{"compound": "R-3m Sr3P2O8(01-12) on Cmcm La3TaO7(001)", "method": "r2SCAN+rVV10", "shortest distance across the interface [Å]": 2.12}
{"compound": "MnPtI6", "space_group": "P-31m, No. 162", "method": "HSE06", "calculated E_gap [eV]": 1.55}
{"compound": "V8C7", "space_group": "P4332", "method": "r²SCAN", "remark": "metallic, and in good metals electrons carry most of the heat", "B/G": 1.38, "speed of longitudinal sound waves [km/s]": 9.49, "v_t [km/s]": 5.76, "Debye-averaged speed of sound [km/s]": 6.37, "Debye characteristic temperature [K]": 894, "theoretical minimum κ_L [W/(m K)]": 2.6}
{"compound": "MgTiTeO6", "space_group": "P-31c, No. 163", "system": "for T = 300 K", "method": "r²SCAN", "phonon frequency below which 50% of the heat is carried for a grain size of 100 nm [cm⁻¹]": 92, "phonon frequency below which 90% of the heat is carried for a grain size of 100 nm [cm⁻¹]": 262}
{"compound": "ZnHg2SSe2", "space_group": "P3m1, No. 156", "method": "MS-B86bl", "density of states within about 0.2 eV of the Fermi energy [states/eV per atom]": 0.436}
{"compound": "(101)-oriented MnP-type FeP surface", "space_group": "Pnma, No. 62", "system": "P-terminated, with P and 2 Fe beneath", "method": "r²SCAN", "perpendicular relaxation of the outermost phosphorus atoms away from the slab's central plane [Å]": 0.00}
{"compound": "CsH3P2O6", "space_group": "P-1, No. 2", "system": "for T = 300 K", "method": "r²SCAN", "median heat-carrier speed in the least thermally conductive direction [km/s]": 0.95, "median heat-carrier lifetime in the least thermally conductive direction [ps]": 2.9}
{"compound": "Ti5Pt3Ni2Ge5", "space_group": "C2", "system": "at 5 GPa", "method": "SOGGA", "cell volume per atom [A^3/atom]": 15.7}
{"compound": "AlSiP", "space_group": "R3m", "method": "r²SCAN", "remark": "signs depend on the cell's orientation", "r33^el [pm/V]": 2.07, "r13^el [pm/V]": -0.25, "r51^el [pm/V]": -0.24, "r22^el [pm/V]": 0.05}
{"compound": "CdZnTe2(100) (P-4m2) [zincblende (110)] on Zn2V2O7(021) (C2/m)", "method": "r2SCAN+rVV10", "interfacial work of separation [J m-2]": 0.69, "shortest distance across the interface [Å]": 1.98, "interface dipole [eV]": -0.61}
{"compound": "AlSn4Sb5", "space_group": "R3m", "method": "r2SCAN+rVV10", "cell volume per atom [A^3/atom]": 37.7}
{"compound": "RbK2VF5", "space_group": "Immm, No. 71", "method": "r2SCAN+U shifted to the HSE06 gap", "refractive index n_a at 589 nm": 1.47, "n (E ∥ b, λ = 589 nm)": 1.46, "refractive index along the c axis at 589 nm": 1.47}
{"compound": "ZnVF6", "space_group": "P-1, No. 2", "method": "r2SCAN+U", "vanadium site moment [Bohr magnetons]": 0.79}
{"compound": "Pb2SnZnS4", "space_group": "Pm, No. 6", "method": "LDA", "direction-averaged hole mass m_h (harmonic mean) [m0]": 0.636}
{"compound": "K2Mg2AsP", "space_group": "P4mm, No. 99", "system": "Mg antisite on the K site, Wyckoff 1b, (x, y, z) = (0.5, 0.5, 0.28)", "method": "r2SCAN+rVV10 with HSE06 band edges", "E(0/+1) - E_VBM [eV]": 1.51, "E_CBM - E(0/+1) [eV]": 0.76, "E(-1/0) - E_VBM [eV]": 2.00, "E_CBM - E(-1/0) [eV]": 0.27}
{"compound": "Ba4Zr2SnTeO12", "space_group": "R3, No. 146", "method": "r2SCAN with independent particles and HSE06's gap", "Abbe number (ν_d)": 16.8, "difference in optical absorption threshold between polarizations [eV]": 0.00, "high-frequency dielectric constant ε_∞ in the independent-particle approximation": 4.66, "maximum theoretical power conversion efficiency (PCE) of a solar absorber layer 500 nm thick [%]": 1.2, "linear absorption coefficient at a wavelength of 589 nm [per μm]": 0.00}
{"compound": "TiMo3STe7", "space_group": "Pm", "system": "Br substituting for Te (site 1 of 7), 1 in 14", "method": "HSE06", "density of states within about 0.4 eV of the Fermi energy [states/eV per atom]": 0.401}
{"compound": "Sc2HfO5", "space_group": "P-1, No. 2", "method": "r²SCAN", "mass density [g/cm^3]": 6.23, "energy above the convex hull of competing phases [meV/atom]": 38, "cohesive energy (E_coh) [eV atom⁻¹]": 7.38}
{"compound": "GdCuS2", "space_group": "P21/c, No. 14", "method": "r²SCAN", "zz component of the Gd electric-field-gradient tensor in its principal axis system [×10²¹ V/m²]": -10.1, "gadolinium electric field gradient (EFG) asymmetry parameter": 0.36, "magnitude of the Gd quadrupole coupling constant [MHz]": 310, "maximum gadolinium nuclear quadrupole resonance (NQR) frequency [MHz]": 158, "zz component of the Cu electric-field-gradient tensor in its principal axis system [×10²¹ V/m²]": 1.43, "copper electric field gradient (EFG) asymmetry parameter": 0.46}
{"compound": "ML SnSe in contact with Au(111)", "method": "r2SCAN+rVV10", "unrelaxed interfacial cleavage energy [J m-2]": 0.880, "interlayer distance [Å]": 2.74, "WF of the contact [eV]": 5.32, "vacuum level shift on adding the 2D layer [eV]": -0.834}
{"compound": "MgGa2SiAs4", "space_group": "I-42m", "system": "V on Mg's site", "method": "r2SCAN with HSE06 band edges", "remark": "further charges may be stable", "E(0/+1) - E_VBM [eV]": 0.88, "E_CBM - E(0/+1) [eV]": 0.67}
{"compound": "CaYPd2", "space_group": "P4/mmm", "method": "LDA", "density of states within about 0.2 eV of the Fermi energy [states/eV per atom]": 0.501, "average v_F [10⁵ m/s]": 5.788}
{"compound": "Hg2ZnS3", "space_group": "Cmc21, No. 36", "system": "CB electrons", "method": "r2SCAN + SOC", "remark": "The undoped crystal's own electrons and holes change the coefficient by 10 μV/K or more up to 10¹⁸ per cm³ at 900 K, and the second set's often at heavier doping and lower temperature too. Those values hang on the gap, and on giving electrons and holes the same relaxation time. r2SCAN usually makes a gap too narrow. HSE06 gives these bands a gap of 1.25 eV", "thermoelectric power at 300 K and a carrier density of 1e+18 cm⁻³ [uV/K]": -189, "thermoelectric power at 300 K and a carrier density of 1e+19 cm⁻³ [uV/K]": -63}
{"compound": "La3Pd2CuAl3", "space_group": "P-62m, No. 189", "method": "r²SCAN", "avg. Bader charge (La) [e]": 1.37, "avg. Bader charge (Pd) [e]": -1.45, "avg. Bader charge (Cu) [e]": -1.66, "avg. Bader charge (Al) [e]": 0.16}